Computed values

trigonal cesium antimony chloride (P321) | r2SCAN | cohesive energy 2.99 eV per atom